formula; space group; theory; result
Al4Pt4Sr3; I-43m; r2SCAN meta-GGA; "interband contribution to ε_2 at 3 eV 10; interband contribution to ε_2 at 5 eV 5.3"
Co5CuTe8; F-43m; r2SCAN meta-GGA; average volume per atom 21.9 Å³ per atom
In2VZr3C2; P3m1; r2SCAN meta-GGA; "elastic modulus c11 249 GPa; elastic modulus c12 63.3 GPa; elastic modulus c13 60.9 GPa; elastic modulus c33 233 GPa; elastic modulus c44 82.4 GPa; elastic modulus c14 3.2 GPa"
BaB4S7; Pmn2_1; r2SCAN meta-GGA; energy separation between the two highest valence bands 0.00 eV